Calculated properties

| Formula | Space group | System | Theory | Remark | Result |
|---|---|---|---|---|---|
| Cd₂GeP₄ | Pnma, #62 | vacancy on the germanium sublattice, in the growth that favours it most | r2SCAN with HSE06 band edges | further charges may be stable | formation energy E_f of the defect with charge +2 for a Fermi level at the top of the valence band 1.00 eV; formation energy E_f of the defect with charge +1 for a Fermi level at the top of the valence band 1.34 eV; formation energy E_f of the defect with charge 0 for a Fermi level at the top of the valence band 1.59 eV; formation energy E_f of the defect with charge -1 for a Fermi level at the top of the valence band 2.69 eV; formation energy E_f of the defect with charge -2 for a Fermi level at the top of the valence band 3.93 eV |
| KCO₂N₅ | P2₁/c, #14 | - | DFT (r2SCAN) | - | wavenumber of the highest-lying longitudinal polar phonon 1563 cm-1 |
| AlGaMnSe₄ | I-4, #82 | - | r2SCAN+rVV10 | - | me* in the ab plane 1.8 m₀; c-axis electron effective mass 0.95 m₀ |
| In₂Ni₉V | P4/mmm, #123 | - | DFT (r2SCAN) | - | volume-normalized absorption cross section of a small nanosphere in water (400–700 nm) 14 μm²/μm³; volume-normalized absorption cross section of a small nanosphere in water (700–1350 nm) 2.6 μm²/μm³ |
| Hg2InAlCl4 | Cm | - | DFT (PBEsol) | - | bulk modulus 10 GPa |
| holmium pentaphosphide | P2₁/m, #11 | - | r2SCAN+SOC | The undoped crystal's own electrons and holes change the coefficient by 10 μV/K or more up to 10¹⁹ per cm³ at 600 K and up to 10²⁰ at 900 K, and the second set's often at heavier doping and lower temperature too. Those values, of which some even have their sign reversed, hang on the gap, and on giving electrons and holes the same relaxation time. r2SCAN usually makes a gap too narrow. In the DFT code and without spin-orbit coupling, HSE06 gives these bands a gap of 0.67 eV | undoped conductivity σ divided by scattering time τ at 300 K 0.0039 ×10¹⁸ per Ω m s; undoped conductivity σ divided by scattering time τ at 600 K 0.21 ×10¹⁸ per Ω m s; undoped conductivity σ divided by scattering time τ at 900 K 1.0 ×10¹⁸ per Ω m s |
| FeMnSr₃O₇ | Cmmm, #65 | - | hybrid DFT (HSE06) | - | DOS near EF (about ±0.4 eV) 0.076 states/eV per atom; spin polarisation near the Fermi level 96.86 %; maximum atom-resolved spin moment 3.568 μ_B |
| ZnIr₂Rh₅ | I4/mmm, #139 | - | DFT (r2SCAN) | - | unscreened Drude ħω_p 5.31 eV; minimum unscreened plasma energy over polarizations 4.64 eV; quasi-static Q_LSPR (−ε1/ε2) at 633 nm 0.83; solar absorptance at zero transmittance 21 %; fraction of daylight transmitted by a 10-nm-thick film 12 %; hyperbolic window width 0.00 eV |
| (010)-oriented GaBaSi₅O₂N₇ surface | P1, #1 | - | DFT (r2SCAN) | - | specific surface energy 1.77 J/m² |
| Gd3VO7 | C2221 | 155Gd Mössbauer spectrum | DFT (r2SCAN) | - | ⟨δ⟩ relative to the SmPd₃ source 0.51 mm/s |
| Mo₃KFr₂F₁₂ | R-3m, #166 | - | r2SCAN+U | - | me* in the ab plane 0.88 m₀; c-axis electron effective mass 15 m₀ |
| Ag₃Pd₁₂Fe | P4/mmm, #123 | - | DFT (r2SCAN) | - | zz component of the Fe electric-field-gradient tensor in its principal axis system -1.05 ×10²¹ V/m²; electric field gradient asymmetry η at the iron nucleus 0.00 |